Simulation summary

We ran PBEsol on Li2PtIn [F-43m] and found that its cell volume (Z = 4) is 249.1 Å³ and its volume per atom is 15.57 Å³.
When PdK2F5 [P4/mmm, No. 123] is calculated with r2SCAN+rVV10, the cell volume (Z = 1) is 136.6 Å³.
We ran HSE06+D3(BJ) on Au2Br3Cl [Pm] and found that its cell volume (6 atoms) is 162.4 Å³ and its volume per atom is 27.07 Å³.
When Co8HfMg3 [P3m1, No. 156] is calculated with r²SCAN, the cell volume (Z = 1) is 159.2 Å³.
We ran PBE on TiAl2 [Cmmm] and found that its cell volume (Z = 4) is 191.6 Å³.
When W4O11I2 [C2/c, No. 15] is calculated with r2SCANh, the cell volume (Z = 4) is 1180 Å³ and the volume per atom is 17.35 Å³.
We ran OFR2 on Zn3BeSe2S2 [Cmm2, No. 35] and found that its cell volume (16 atoms) is 310.3 Å³.
When Dy2MgSnO6 [P21/c] is calculated with r²SCAN, the cell volume (20 atoms) is 237.8 Å³ and the volume per atom is 11.89 Å³.
We ran SevenNet-l3i5+D3(BJ) (machine-learned potential) on CaK2I4 [C2/m, No. 12] (remark: doubtful: it relaxed to a cell whose proportions differ from the given one's by over 8%) and found that its cell volume (Z = 2) is 561.0 Å³ and its volume per atom is 40.07 Å³.
We ran PBEsol on In3Se2 [C2/m] and found that its cell volume is 259.8 Å³ and its number of formula units Z is 2.
We ran r²SCAN on ZnSc2N [P63/mmc, No. 194] and found that its cell volume (Z = 2) is 126.1 Å³.
When Ba3Ca2O5 [P1] is calculated with r²SCAN, the cell volume is 1491 Å³, the number of atoms in the cell is 80 and the volume per atom is 18.64 Å³.
We ran r²SCAN on Sn2HgCs2 [P-42m, No. 111] and found that its cell volume (Z = 2) is 604.6 Å³ and its volume per atom is 60.46 Å³.
When Sn2Sb2SeTe4 [Cm, No. 8] is calculated with PBE, the cell volume is 606.4 Å³ and the number of atoms in the cell is 18.
We ran r²SCAN on AlPt2CaSi [P4/nmm, No. 129] and found that its cell volume is 179.3 Å³, its number of formula units Z is 2 and its volume per atom is 17.93 Å³.
When CrMnGeO6 [Pnc2, No. 30] is calculated with r2SCAN+U, the cell volume is 331.6 Å³, the number of formula units Z is 4 and the volume per atom is 9.210 Å³.
When AlIr6Ti5 [Immm, No. 71] is calculated with HSE12, the cell volume is 346.8 Å³, the number of formula units Z is 2 and the volume per atom is 14.45 Å³.
When La2CuFeO6 [P21/c] is calculated with r²SCAN, the cell volume is 235.2 Å³ and the number of formula units Z is 2.
When Ba2SiO2S2 [P21/m] is calculated with r²SCAN, the cell volume (14 atoms) is 309.7 Å³.
When α-molybdenum diboride [P6/mmm, No. 191] is calculated with PBEsol, the cell volume (Z = 1) is 25.93 Å³ and the volume per atom is 8.643 Å³.
We ran GFN1-xTB (tight binding) on carborundum (SiC) [Pmma, No. 51] and found that its cell volume (4 atoms) is 46.24 Å³.
When AgLuSe2 [P212121, No. 19] is calculated with MACE-MPA-0 (machine-learned potential), the cell volume is 388.1 Å³ and the number of atoms in the cell is 16.
When brookite titania is calculated with Buckingham (force field), the cell volume is 253.5 Å³, the number of formula units Z is 8 and the volume per atom is 10.56 Å³.
When SnSiGe2 [Pmm2, No. 25] is calculated with PBEsol, the cell volume is 99.45 Å³ and the number of formula units Z is 1.